Calculated properties

* Zn5Se4S in R3m: AMSET (on r2SCAN's bands) electron mobility in the cell 411.0 cm² V⁻¹ s⁻¹, hole mobility in the cell 51.3 cm² V⁻¹ s⁻¹